CaAg2SiSe4 (No. 23) | TM | cell volume V 375.4 Å³ | number of formula units Z 2
Hf2PtSe4TeS (No. 8) | PET-OMat-S+D3(BJ) (machine-learned potential) | volume of the unit cell (18 atoms) 417.0 Å³ | volume per atom 23.17 Å³
Bi2TeI (R-3m) | rev-vdW-DF2 | unit cell volume (hexagonal axes, Z = 6) 908.7 Å³
rhodium niobium silicide Rh2NbSi (No. 123) | r2SCAN meta-GGA | conventional cell volume 56.12 Å³ | number of atoms in the cell 4
Zr3Cu (P4/mmm) | HISS | volume of the unit cell 82.20 Å³ | number of formula units Z 1
W (No. 229) | RPBE | volume of the conventional unit cell (2 atoms) 32.81 Å³
intermetallic Ni2IrGa (No. 216) | r2SCAN meta-GGA | conventional cell volume 197.3 Å³ | number of atoms in the cell 16
intermetallic Nb4Rh (No. 87) | PET-OMat-S (machine-learned potential) | unit cell volume 174.6 Å³ | number of atoms in the cell 10
B2NP (No. 187) | GFN1-xTB (tight binding) (remark: doubtful: it relaxed to a cell whose proportions differ from the given one's by over 8%) | volume of the unit cell 46.94 Å³ | number of atoms in the cell 4
CuPt-ordered InGaP2 (R3m) | PET-OMAD-S (machine-learned potential) | cell volume V (hexagonal axes, 12 atoms) 273.0 Å³
sodium ruthenium fluoride NaRuF6 (No. 148) | r2SCAN meta-GGA | unit cell volume (hexagonal axes, Z = 3) 349.2 Å³ | volume per atom 14.55 Å³
Sc3Al2GaN6 (P3m1) | r2SCAN meta-GGA | conventional cell volume (12 atoms) 150.3 Å³